Calculated properties

hexagonal GaN(0001)A/orthorhombic Ca$_{2}$SnO$_{4}$(010); r²SCAN+rVV10; interfacial work of separation: 2.48 J/m^2; shortest interfacial contact distance: 1.86 angstrom; interface dipole: 0.985 eV
rock-salt MgO(100)/rock-salt CdO(100); r²SCAN+rVV10; interfacial work of separation: 0.731 J/m^2; shortest interfacial contact distance: 2.30 angstrom; interface dipole: -0.0320 eV
tetragonal Li$_{2}$CN$_{2}$(101)/InSe(0001) [P-6m2]; r²SCAN+rVV10; interfacial work of separation: 0.248 J/m^2; shortest interfacial contact distance: 2.73 angstrom; interface dipole: -0.0518 eV
Cmcm YGe(001) on P4mm BaTiO3(110), fit 4; r²SCAN+rVV10 (remark: this method failed a lab check: work of separation); interfacial work of separation: 1.64 J/m^2
Ti(0001)/OsO$_{2}$(101) interface; r²SCAN+rVV10 (remark: this method failed its lab check); interfacial work of separation: 6.12 J/m^2; work of adhesion (capped at twice the metal surface energy): 4.81 J/m^2; equilibrium contact angle: 0 degrees
R-3 MgTiO3(10-14) on Pm-3m SrZrO3(110); r²SCAN+rVV10; interfacial work of separation: 1.33 J/m^2; shortest interfacial contact distance: 1.90 angstrom; interface dipole: 1.00 eV
hexagonal ZnO(10-10)/β-TeO$_{3}$(01-12); r²SCAN+rVV10; interfacial work of separation: 1.82 J/m^2; shortest interfacial contact distance: 1.89 angstrom; interface dipole: -2.33 eV
monoclinic Al$_{2}$O$_{3}$(100)/monoclinic Ga$_{2}$O$_{3}$(100); r²SCAN+rVV10; interfacial work of separation: 2.05 J/m^2; shortest interfacial contact distance: 1.92 angstrom; interface dipole: 0.16 eV
cubic NbC(100)/cubic LaAlO$_{3}$(110); r²SCAN+rVV10 (remark: this method failed a lab check: work of separation); interfacial work of separation: 1.28 J/m^2
orthorhombic Ta$_{3}$N$_{5}$(110)/hexagonal InN(10-10); r²SCAN+rVV10; interfacial work of separation: 2.45 J/m^2; shortest interfacial contact distance: 2.05 angstrom; interface dipole: 0.801 eV
orthorhombic FeSe$_{2}$(010)/tetragonal Li$_{2}$CN$_{2}$(101); r²SCAN+rVV10; interfacial work of separation: 0.52 J/m^2; shortest interfacial contact distance: 2.39 angstrom; interface dipole: 1.64 eV
Al(111) on YAlO3(100) (orthorhombic perovskite structure); r²SCAN+rVV10 (remark: this method failed a lab check: a work of adhesion's change between two substrates); interfacial work of separation: 1.17 J/m^2; work of adhesion (capped at twice the metal surface energy): 1.17 J/m^2; equilibrium contact angle: 82 degrees
cubic SrS(100)/ferroelectric orthorhombic ZrO$_{2}$(110); r²SCAN+rVV10; interfacial work of separation: 0.88 J/m^2; shortest interfacial contact distance: 2.46 angstrom; interface dipole: -0.37 eV
orthorhombic CaSO$_{4}$(100)/zircon-type CaCrO$_{4}$(100); r²SCAN+rVV10; interfacial work of separation: 0.935 J/m^2; shortest interfacial contact distance: 2.35 angstrom; interface dipole: -0.00514 eV
Fm-3m MgSe(100) on P31c Si3N4(10-10); r²SCAN+rVV10; interfacial work of separation: 1.40 J/m^2; shortest interfacial contact distance: 1.99 angstrom; interface dipole: 0.467 eV
monoclinic Y$_{2}$GeO$_{5}$(20-1)/cubic LaAlO$_{3}$(110); r²SCAN+rVV10; interfacial work of separation: 1.71 J/m^2; shortest interfacial contact distance: 1.84 angstrom; interface dipole: 0.18 eV
rhombohedral Ti$_{5}$Al$_{2}$C$_{3}$(0001)/orthorhombic ZrSi(111); r²SCAN+rVV10; interfacial work of separation: 3.69 J/m^2; shortest interfacial contact distance: 2.52 angstrom; interfacial contact potential: 0.670 eV
tetragonal PbTiO$_{3}$(100)/tetragonal Cu$_{2}$CdGeSe$_{4}$(001); r²SCAN+rVV10; interfacial work of separation: 0.82 J/m^2; shortest interfacial contact distance: 1.93 angstrom; interface dipole: -0.05 eV
4H SiC(11-20)/orthorhombic SrCaSn(100); r²SCAN+rVV10; interfacial work of separation: 1.18 J/m^2; shortest interfacial contact distance: 2.44 angstrom; interface dipole: 2.85 eV
Li(110)/C-terminated W$_{2}$C(110) interface; r²SCAN+rVV10; interfacial work of separation: 2.55 J/m^2; work of adhesion (capped at twice the metal surface energy): 1.10 J/m^2; equilibrium contact angle: 0 degrees; film–substrate separation: 1.46 angstrom
orthorhombic Pd$_{3}$Te$_{2}$(010)/chalcopyrite CaGeN$_{2}$(001); r²SCAN+rVV10 (remark: this method failed a lab check: work of separation); interfacial work of separation: 1.70 J/m^2
tetragonal MoO$_{2}$(100)/hexagonal CdSe(10-10); r²SCAN+rVV10 (remark: this method failed a lab check: work of separation); interfacial work of separation: 0.516 J/m^2
cubic Li$_{2}$Se(111)/rhombohedral Bi$_{2}$Te$_{3}$(0001); r²SCAN+rVV10; interfacial work of separation: 0.29 J/m^2; shortest interfacial contact distance: 2.91 angstrom; interface dipole: -0.10 eV
fcc Pt(111)/trigonal La$_{2}$O$_{2}$S(01-11); r²SCAN+rVV10 (remark: this method failed a lab check: work of separation); interfacial work of separation: 1.56 J/m^2